DFT results

Crystal  Space group  Method  Result
PbHfS3  Pnma  r²SCAN  theoretical gap slope with log volume 3.24 eV; theoretical least direct gap slope with log volume 3.17 eV
TlCu(SeO4)(OH)  #11  r²SCAN  theoretical gap slope with log volume 0.59 eV; theoretical least direct gap slope with log volume 0.69 eV; log moment slope with log volume 0.00